Task: estimate the rev-vdW-DF2 result for hexagonal graphite (carbon).
Answer: volume of the unit cell (4 atoms) 34.93 Å³

Q: What does PBEsol give for Ge2TeSe (Pm)?
A: The volume of the unit cell is 97.29 Å³ and the number of formula units Z is 1.

Q: What does r²SCAN give for Zn3WO6 (zinc tungsten oxide) (C2/c)?
A: The volume of the unit cell is 457.6 Å³ and the number of formula units Z is 4.

Q: What does r²SCAN give for sodium arsenide (Fm-3m)?
A: The volume of the unit cell (Z = 4) is 354.2 Å³.

Task: estimate the PBE result for GeSn5N8 (I-4).
Answer: volume of the unit cell 410.3 Å³, number of formula units Z 2 and volume per atom 14.65 Å³

Q: What does r²SCAN give for HfZr4N4 (hafnium zirconium nitride) (I4/m)?
A: The volume of the unit cell (18 atoms) is 239.8 Å³ and the volume per atom is 13.32 Å³.

Task: estimate the PBEsol result for TaV3Pd4 (I4mm).
Answer: volume of the unit cell 231.4 Å³ and number of formula units Z 2

Q: What does r²SCAN give for Al4In4Se3S5 (Cc)?
A: The volume of the unit cell is 1722 Å³ and the number of formula units Z is 4.

Task: estimate the MACE-MPA-0 (machine-learned potential) result for WHfEuKO6 (F-43m).
Answer: volume of the unit cell (40 atoms) 547.4 Å³

Task: estimate the HSE06 result for the Ni-Co-Al compound Ni2Co4Al3 (P-3m1).
Answer: volume of the unit cell (9 atoms) 108.0 Å³

Q: What does r2SCAN+rVV10 give for HfTaSSe3 (P3m1)?
A: The volume of the unit cell (12 atoms) is 275.9 Å³.

Q: What does PBEsol give for Mo2WN3 (molybdenum tungsten nitride) (Cmc21)?
A: The volume of the unit cell is 235.9 Å³ and the number of formula units Z is 4.

Task: estimate the r²SCAN result for BaZnSi (I41md).
Answer: volume of the unit cell (12 atoms) 318.7 Å³

Task: estimate the r²SCAN result for the Sr-Au-Zn-Ga compound SrAu2ZnGa (I-4m2).
Answer: volume of the unit cell 215.4 Å³, number of formula units Z 2 and volume per atom 21.54 Å³

Task: estimate the PBE result for cubic PbTiO3 (Pm-3m).
Answer: volume of the unit cell (5 atoms) 62.27 Å³ and volume per atom 12.45 Å³

Task: estimate the PBEsol result for the Cu-Rh-Al compound CuRhAl (P3m1).
Answer: volume of the unit cell 39.69 Å³, number of atoms in the cell 3 and volume per atom 13.23 Å³

Q: What does r²SCAN give for Ba2LaTaO6 (R-3)?
A: The volume of the unit cell (hexagonal axes, Z = 3) is 485.9 Å³.

Q: What does TM give for Ca4H3F5 (P-43m)?
A: The volume of the unit cell (12 atoms) is 160.2 Å³.

Task: estimate the PBEsol result for the Ti-Fe-Co-Al compound TiFeCoAl (F-43m).
Answer: volume of the unit cell 188.7 Å³ and number of atoms in the cell 16

Q: What does WC give for LaAg2 (P6/mmm)?
A: The volume of the unit cell is 70.21 Å³ and the number of formula units Z is 1.

Task: estimate the r²SCAN result for CdZnSn2O6 (cadmium zinc tin oxide) (R3).
Answer: volume of the unit cell (hexagonal axes) 355.8 Å³ and number of formula units Z 3

Task: estimate the r²SCAN result for LiPdSb (lithium palladium antimonide) (F-43m).
Answer: volume of the unit cell (12 atoms) 232.4 Å³ and volume per atom 19.37 Å³

Q: What does WC give for GaPTe2Se2 (P1) (remark: doubtful: it relaxed to a cell whose proportions differ from the given one's by over 8%)?
A: The volume of the unit cell (Z = 1) is 173.2 Å³.

Q: What does r²SCAN give for C49 titanium disilicide?
A: The volume of the unit cell (12 atoms) is 169.9 Å³.